## AgP15 (001) [P-1, No. 2], P-terminated, with 2 P, 2 P, P and P beneath
r²SCAN+rVV10 results
cleavage energy: 25.8 meV/Å²
tensile surface stress averaged over directions: 0.3 N/m